At the r²SCAN+rVV10 level, Ge5As2Te8 (space group P-3m1) shows a conventional cell volume of 402.6 Å³ and a number of formula units Z of 1. At the r²SCAN+rVV10 level, C14H18N2O (space group P-1) shows a conventional cell volume (Z = 2) of 584.5 Å³. According to r²SCAN, GaB2P2Sb (space group P3m1) has a conventional cell volume of 99.90 Å³, a number of formula units Z of 1 and a volume per atom of 16.65 Å³. According to r²SCAN+rVV10, Sc2BiTe (space group R-3m) has a conventional cell volume (hexagonal axes, 12 atoms) of 311.8 Å³. According to r²SCAN, Zn3Se2Te (space group I-4m2) has a conventional cell volume of 295.3 Å³ and a number of atoms in the cell of 12. At the r²SCAN+rVV10 level, PdSeS (space group P3m1) shows a conventional cell volume (3 atoms) of 55.62 Å³ and a volume per atom of 18.54 Å³. At the rVV10 level, Zr3S2Se4 (space group P-3m1) shows a conventional cell volume (9 atoms) of 225.3 Å³. According to LDA, face-centered cubic Co has a conventional cell volume (4 atoms) of 40.59 Å³.